CsFeO2 (space group C2/c) by r2SCAN+U -> compression modulus 28 GPa
InIrSe3 (space group C2/m) by r²SCAN -> convex hull distance ΔE_hull 39 meV per atom, energy of cohesion 3.92 eV atom⁻¹, mass per unit volume 7.79 g/cm^3, ΔE_f with SOC -0.493 eV atom⁻¹